We ran PET-OMAD-S (machine-learned potential) on trigonal Ga3InB2As6 (space group P3m1) and found that its unit cell volume (12 atoms) is 244.2 Å³ and its volume per atom is 20.35 Å³.